DFT results

DFT (r2SCAN) gives Rh5Cd in P4/mmm a volume of the unit cell (Z = 1) of 87.26 Å³. DFT (r2SCAN) predicts that La2Gd4O9 in C2/m has a volume of the unit cell of 459.0 Å³, a number of formula units Z of 2 and a volume per atom of 15.30 Å³. DFT (r2SCAN) predicts that Ni2TiGa in P6_3/mmc has a cell volume (Z = 2) of 104.1 Å³. r2SCAN+U gives Cu3GeTa2NbO11 in C222_1 a volume of the unit cell (Z = 4) of 806.4 Å³. DFT-PBEsol predicts that TaVP in I4/mmm has a unit-cell volume of 164.4 Å³, a number of atoms in the cell of 12 and a volume per atom of 13.70 Å³. PET-OMat-S (machine-learned potential) gives Mg2Cd2ZnTe5 in R3m a unit cell volume (hexagonal axes) of 1027 Å³ and a number of formula units Z of 3. BLYP gives stannite CZTSe a cell volume of 409.3 Å³, a number of atoms in the cell of 16 and a volume per atom of 25.58 Å³. DFT (r2SCAN) gives Fe2NiPd in Pmmm a unit cell volume (4 atoms) of 49.92 Å³.